Simulation summary

crystal & space group & case & functional & remark & net magnetization [Bohr magnetons per atom] \\
\hline
tetragonal CuLi$_{4}$Cl$_{5}$ & #129 & - & r²SCAN & - & 0.00 \\
triclinic ZnCoBa$_{4}$As$_{4}$ & #2 & - & r²SCAN & - & 0.00 \\
Sr2FeSbO6 & P21/c & - & GGA-PBE & - & 0.00 \\
hexagonal LuPbNaF$_{6}$ & #190 & - & PBE0 & - & 0.00 \\
LiCrTiO4 & Imma & +1.6% biaxial strain in the (010) plane & DFT-LDA & - & 0.00 \\
rhombohedral Au$_{3}$LaBr$_{6}$ & #148 & - & GGA-PBE & - & 0.00 \\
LaHf4TaO12 & Imm2 & - & GGA-PBE & - & 0.00 \\
hexagonal Sc$_{2}$GeTe & #187 & - & r2SCAN+rVV10 & - & 0.00 \\
ThPa2Hf2P5 & R-3m & - & r²SCAN & - & 0.00 \\
rhombohedral WNbNaO$_{6}$ & #146 & - & r²SCAN & - & 0.00 \\
triclinic PdSe$_{2}$Br$_{6}$ & #2 & - & r2SCAN+rVV10 & - & 0.00 \\
NO3Cl & P21 & - & vdW-DF3-opt2 & - & 0.00 \\
TbAu2Al2 & P4/nmm & - & r²SCAN & 4f moments left out & 0.00 \\
tetragonal Pb$_{2}$Tl$_{4}$Rh$_{3}$ & #140 & - & r²SCAN & - & 0.00 \\
triclinic Sb$_{2}$B$_{4}$O$_{9}$ & #1 & - & GGA-PBE & - & 0.00 \\
orthorhombic NiCo$_{2}$Ta$_{2}$Ge & #63 & - & r²SCAN & - & 0.00 \\